{"formula": "cubic cesium heptafluoroxenate (CsXeF7)", "sg": "P2_13", "xc": "r2SCAN", "electron Fröhlich coupling constant": 37.9, "mean longitudinal optical phonon energy [meV]": 26}
{"formula": "monoclinic BaSn2O2(OH)2", "sg": "P2_1/m", "xc": "r2SCAN+rVV10 and r2SCAN", "electron Fröhlich coupling constant": 2.42, "electron polaron binding energy [meV]": 93, "electron polaron effective mass [m₀]": 1.3, "valence-band Fröhlich constant": 3.99, "hole polaron stabilization energy [meV]": 162, "mean longitudinal optical phonon energy [meV]": 37}
{"formula": "monoclinic NdEr3S6", "sg": "P2_1/m", "xc": "r2SCAN", "electron Fröhlich coupling constant": 1.53, "electron polaron binding energy [meV]": 58, "electron polaron effective mass [m₀]": 0.95, "valence-band Fröhlich constant": 1.64, "hole polaron stabilization energy [meV]": 63, "hole effective mass including the polaron correction [m₀]": 1.0}
{"formula": "calcium magnesium orthosilicate olivine", "xc": "r2SCAN", "electron Fröhlich coupling constant": 2.17, "electron polaron binding energy [meV]": 162, "electron polaron effective mass [m₀]": 0.72, "valence-band Fröhlich constant": 7.30, "mean longitudinal optical phonon energy [meV]": 73}
{"formula": "Ba3LaIrO6", "sg": "R-3c", "xc": "r2SCAN", "electron Fröhlich coupling constant": 3.56, "electron polaron binding energy [meV]": 158, "valence-band Fröhlich constant": 4.85, "hole polaron stabilization energy [meV]": 225, "hole effective mass including the polaron correction [m₀]": 12, "mean longitudinal optical phonon energy [meV]": 43}
{"formula": "trigonal Mg2Ga2Se4S", "sg": "P-3m1", "xc": "r2SCAN+rVV10 and r2SCAN", "electron Fröhlich coupling constant": 0.586, "electron polaron binding energy [meV]": 21, "electron polaron effective mass [m₀]": 0.18, "valence-band Fröhlich constant": 1.86, "hole polaron stabilization energy [meV]": 69}
{"formula": "orthorhombic CuGa2AsSe2", "sg": "Cmc2_1", "xc": "r2SCAN", "electron Fröhlich coupling constant": 0.106, "electron polaron binding energy [meV]": 3.0, "electron polaron effective mass [m₀]": 0.071, "mean longitudinal optical phonon energy [meV]": 28}
{"formula": "hexagonal LaMg2ZnP3", "sg": "P6_3/mmc", "xc": "r2SCAN", "electron Fröhlich coupling constant": 0.962, "electron polaron binding energy [meV]": 30, "electron polaron effective mass [m₀]": 0.62, "mean longitudinal optical phonon energy [meV]": 31}